First-principles data

When CsPbTlCl6 (P312, trigonal) (-1% equibiaxial strain in (11-20)) is calculated with DFT (PBEsol) (remark: without LO-TO splitting), the top zone-centre optical mode is 237 cm⁻¹.